Simulation summary

Crystal	Symmetry	Method	Volume of the unit cell (12 atoms) [Å³]
La2TeSeF2	Amm2	r²SCAN	274.4